* SrSnGeO5 (C2/c, No. 15): HSE06 hybrid DFT magnetization M 0.00 μ_B/atom
* Li3BS3 (lithium orthothioborate) (R3c, No. 161): r2SCAN meta-GGA magnetization M 0.00 μ_B/atom